First-principles data

Crystal  Space group  System  Theory  Remark  Result
Ca3In2Sn3  Cmcm  -  r²SCAN  -  ε″ (interband, 3 eV) 14; ε″ (interband, 5 eV) 4.9
Pb2 S1 Se1 Sn2 Te2  R-3m  superlattice, 4/4 stacking  r²SCAN  -  theoretical band-gap energy 0.30 eV
Hf3Ni4Bi2Sb2  I-42m  -  HSE  -  theoretical band-gap energy 0.77 eV
W4MoS7Se3  Cm  sheet, 1 layer  r²SCAN+D3(BJ)  -  energy of cleavage 0.44 J m⁻²
Ca1 Cu1 S2 Te1 Y1  Cmcm  for T = 300 K  r²SCAN  -  frequency at 50% cumulative lattice thermal conductivity for 100 nm grains 53 cm^-1; frequency at 90% cumulative lattice thermal conductivity for 100 nm grains 141 cm^-1
Co1 Fe2 Ni8  C2/m  -  r²SCAN+SOC  -  orbital magnetic moment of cobalt with spins along the b axis 0.079 μ_B
Bi3Sb3S2Te7  P1  sheet, 2 layers  rVV10  -  energy of cleavage 0.42 J m⁻²
PuMg2Bi2  P-3m1  -  r²SCAN+rVV10  -  on-site magnetic moment m_Pu 5.53 μ_B; on-site magnetic moment m_Bi -0.04 μ_B
Cu4 Dy3 Ge4  Immm  -  r²SCAN  4f levels left out  theoretical band-gap energy 0.00 eV
orthorhombic Cr3C2(100) on orthorhombic SrSnO3(010)  -  -  r²SCAN+rVV10  -  shortest nearest-neighbor distance across the interface 1.85 Å; dipole potential step across the interface 0.921 eV
Ag2 Na2 S4 Th1  C2/m  -  GGA-PBEsol  -  min. optical phonon freq. at Γ (imag. as negative) 44.90 cm^-1; ⟨ε∞⟩ 6.113; polarization-averaged long-wavelength refractive index 2.472
Cr1 Fe3 Sb4  P-3m1  -  r²SCAN  -  nearest-neighbour Fe–Fe distance 2.56 Å; NN Fe–Sb separation 2.66 Å; NN Cr–Sb separation 2.78 Å